## La2 Ni1 O6 Ti1 [R-3, #148]
r²SCAN+U results
calculated band gap: 3.5 eV

## Cd4 Hg4 S5 Te3 [Pm, #6], Bi at the Te position (site 1 of 3), on 1 of 6 sublattice sites
DFT-LDA results
remark: doubtful: the moment doesn't fit the electron count, so bands are partly filled on this k-mesh
net spin moment of the cell: 0.604 μB
largest spin moment on one atom: 0.250 μB

## Fe1 Ir1 O6 Sc1 [P-31c, #163]
r²SCAN+U results
rms displacement along one axis at 298 K (Fe): 0.071 Å
rms displacement along one axis at 298 K (Sc): 0.072 Å
rms displacement along one axis at 298 K (Ir): 0.051 Å
rms displacement along one axis at 298 K (O): 0.072 Å

## Sc3 Si3 Ti2 [P6_3/mcm, #193]
r²SCAN results
formation energy: -0.8 eV per atom